First-principles data

formula & space group & functional & result \\
\hline
LiTl2CrBr6 & #14 & r2SCAN+U+rVV10 & field gradient Vzz (Li) 0.024 ×10²¹ V/m²; field gradient's asymmetry (Li) 0.19; quadrupole coupling size (Li) 0.023 MHz; highest NQR line (Li) 0.012 MHz; field gradient Vzz (Tl) 4.82 ×10²¹ V/m²; field gradient's asymmetry (Tl) 0.53 \\
La4NTeSe2 & #63 & r2SCAN+rVV10 & field gradient Vzz (N) 0.73 ×10²¹ V/m²; field gradient's asymmetry (N) 0.19; quadrupole coupling size (N) 0.360 MHz; highest NQR line (N) 0.287 MHz; field gradient Vzz (Te) 17.7 ×10²¹ V/m²; field gradient's asymmetry (Te) 0.15 \\
Sc5SeS4 & #71 & r²SCAN & field gradient Vzz (Se) 2.17 ×10²¹ V/m²; field gradient's asymmetry (Se) 0.98 \\
CoZn2Si & #194 & r²SCAN & field gradient Vzz (Co) -1.00 ×10²¹ V/m²; field gradient's asymmetry (Co) 0.00; quadrupole coupling size (Co) 10.2 MHz; highest NQR line (Co) 2.18 MHz; field gradient Vzz (Zn) -1.32 ×10²¹ V/m²; field gradient's asymmetry (Zn) 0.00 \\
Nd2Co(SO4)2(TeO3)2 & #2 & r2SCAN+U & field gradient Vzz (S) 2.17 ×10²¹ V/m²; field gradient's asymmetry (S) 0.56; quadrupole coupling size (S) 3.64 MHz; highest NQR line (S) 1.92 MHz \\
La3MgGa2 & #123 & r²SCAN & field gradient Vzz (Mg) 0.70 ×10²¹ V/m²; field gradient's asymmetry (Mg) 0.00; quadrupole coupling size (Mg) 3.34 MHz; highest NQR line (Mg) 1.00 MHz; field gradient Vzz (Ga) -2.94 ×10²¹ V/m²; field gradient's asymmetry (Ga) 0.00 \\
CsK2Au3Bi2 & #166 & r2SCAN+rVV10 & field gradient Vzz (Cs) -3.54 ×10²¹ V/m²; field gradient's asymmetry (Cs) 0.00; quadrupole coupling size (Cs) 0.294 MHz; highest NQR line (Cs) 0.063 MHz; field gradient Vzz (K) 1.93 ×10²¹ V/m²; field gradient's asymmetry (K) 0.00 \\
Na2Ag2PuTe4 & C2/m & r2SCAN+rVV10 & field gradient Vzz (Na) 0.39 ×10²¹ V/m²; field gradient's asymmetry (Na) 0.31; quadrupole coupling size (Na) 0.977 MHz; highest NQR line (Na) 0.496 MHz; field gradient Vzz (Ag) 1.13 ×10²¹ V/m²; field gradient's asymmetry (Ag) 0.31 \\